Simulation summary

Formula, Space group, System, Functional, Remark, Result, experimental value
Ca6Co(CN2)2N3, P21212, -, r²SCAN shifted to the HSE06 gap, -, refractive index at long wavelengths 2.21; electronic permittivity 4.89; refractive index at 589 nm 2.44; birefringence at long wavelengths 0.155; birefringence at 589 nm 0.484; onset of direct absorption at 1 per μm 2.35 eV, -
Zr2Ti2Zn, #15, -, r2SCAN, -, states at the Fermi level per eV per atom of its element (Zr 4d) 0.88; states at the Fermi level per eV per atom of its element (Ti 3d) 1.08; states at the Fermi level per eV per atom of its element (Zn 3d) 0.020, -
CsIrTe2, P63/mmc, -, rSCAN, -, volume 30.8 Å³ per atom, -
NaAgO, #67, -, PBEsol, -, mean electron mass 0.85 electron masses, -
ScTi2Fe9, #166, -, r2SCAN, -, plasma frequency 3.25 eV; rms Fermi velocity 3.74 ×10⁵ m/s; resistivity times mean free path 18.8 ×10⁻¹⁶ Ω m²; lowest plasma frequency 2.02 eV; highest plasma frequency 3.71 eV; resistivity times mean free path along best axis 14.6 ×10⁻¹⁶ Ω m², -
ZrRuIrIn, F-43m, -, r2SCAN, -, energy of formation -0.66 eV per atom, -
AgCu4CoSn2, Pmm2, -, r2SCAN, -, density of states within about 0.2 eV of the Fermi level 0.476 states/eV per atom; spin polarisation near the Fermi level -44.26 %; largest spin moment on one atom 1.673 μB, -
Fe2CoGe, F-43m, -, LDA, -, volume 10.8 Å³ per atom, -
AlHf2O3, #63, -, r2SCAN, -, volume 15.1 Å³ per atom, -
Mn7Co, R-3m, -, PBEsol, -, density of states within about 0.2 eV of the Fermi level 1.453 states/eV per atom; spin polarisation near the Fermi level 68.79 %; largest spin moment on one atom 2.196 μB, -
Fd-3m C(111) on P-3m1 CaZn2P2(0001), -, -, r²SCAN+rVV10 with HSE06 band edges, -, conduction offset (film less substrate) 3.53 eV, -
Y12Co6Al, #204, -, r2SCAN, -, site moments (Y) -0.13 μB; site moments (Co) 1.04 μB, -
Li2SiS3, #36, under 4 GPa, PBEsol, -, lowest optical phonon at the zone centre (negative if imaginary) 78.06 cm⁻¹; mean electronic relative permittivity 4.713; long-wavelength refractive index (mean over directions) 2.171, -
LiBi4Nb3O14, C2/c, -, r2SCAN, -, energy above hull 0.0 meV/atom; cohesive energy 5.37 eV/atom; density 7.44 g/cm³; formation energy with spin-orbit coupling -2.112 eV/atom, -
Ag2BiO3, Pnna, -, r2SCAN, -, field gradient Vzz (Bi) 6.21 ×10²¹ V/m²; field gradient's asymmetry (Bi) 0.90; quadrupole coupling size (Bi) 63.4 MHz; highest NQR line (Bi) 9.83 MHz, -
HgZn3Se3Te, #156, -, PBEsol, -, energy of formation -0.45 eV per atom, -
In3GaN3Sb, #156, -, rev-vdW-DF2, -, density of states within about 0.2 eV of the Fermi level 0.232 states/eV per atom, -
ZnS(10-10) surface, #156, "top layer Zn3S3, then Zn3S3, from the bulk band edges", HSE06, -, surface electron affinity 3.59 eV, ZnS (phase not stated): surface electron affinity 3.9 eV (300 K)
Ca2MgGa3Al4, P-4m2, "neutral Ca vacancy, 30-atom cell, from the pure elements", PET-OMat-S (machine-learned potential), -, defect formation energy 2.23 eV, -
Co3P2, #115, -, r2SCAN, -, absorption of a small sphere in water (400 to 700 nm) 13 μm²/μm³; absorption of a small sphere in water (700 to 1350 nm) 3.7 μm²/μm³, -
Bi2P4O13, #15, point defect Li_i, r²SCAN with HSE06 band edges, -, unpaired electrons (charge +1) 0.00; unpaired electrons (charge 0) 1; unpaired electrons (charge -1) 0.00, -
BaSr2Pt9, R-3m, -, r2SCAN, -, permittivity at 633 nm (ε1) -5.8; permittivity at 633 nm (ε2) 25, -
KBrCl6, #12, -, LAK, doubtful: it includes the strain energy of another functional's geometry, energy of formation -0.71 eV per atom, -
Cr2PaNpO8, #5, -, r²SCAN+U, -, nearest neighbours (Cr–O) 1.97 Å; nearest neighbours (Np–O) 2.00 Å; nearest neighbours (Pa–O) 2.15 Å, -
Ge4SSe2Te, #121, -, r2SCAN, -, density of states within about 0.2 eV of the Fermi level 0.406 states/eV per atom, -
Mg0.111Zn0.889Te, #216, configurationally random alloy, HSE06, -, calculated band gap 2.39 eV, -
In2Al3N5, #160, "point defect V_Al⁰ (site 2 of 3), relative to the pure elements, supercell of 40 atoms", LDA, doubtful: it includes the strain energy of another functional's geometry, defect formation energy 9.38 eV, -
TiCo4Al3, #139, -, r2SCAN, -, field gradient Vzz (Ti) 0.21 ×10²¹ V/m²; field gradient's asymmetry (Ti) 0.00; quadrupole coupling size (Ti) 1.23 MHz; highest NQR line (Ti) 0.264 MHz; field gradient Vzz (Co) 1.95 ×10²¹ V/m²; field gradient's asymmetry (Co) 0.01, -
RbLiRhF6, P312, -, r2SCAN, -, largest spin moment on one atom 0.657 μB, -
Au2GaAl3, #115, -, r2SCAN, -, reflectance (450 nm) 47 %; reflectance (550 nm) 27 %; reflectance (633 nm) 58 %; reflectance (650 nm) 64 %, -
glassy S48Ge20As17Si15, -, -, r2SCAN, a learned potential made the glass, static dielectric constant 9.825, -
alpha-In(IO3)3, -, -, r2SCAN, -, nearest neighbours (I–O) 1.78 Å; nearest neighbours (In–O) 2.15 Å, -